Computed values

| Crystal | Symmetry | Functional | Unscreened plasma frequency [eV] | rms band velocity at the Fermi level [×10⁵ m/s] | λ × ρ0 [×10⁻¹⁶ Ω m²] | Lowest Drude plasma frequency [eV] | Maximum plasma frequency [eV] | ρ0λ along the best axis [×10⁻¹⁶ Ω m²] |
|---|---|---|---|---|---|---|---|---|
| MnHf3B7 | Cmcm | r²SCAN | 3.17 | 4.37 | 22.7 | 2.86 | 3.52 | 19.2 |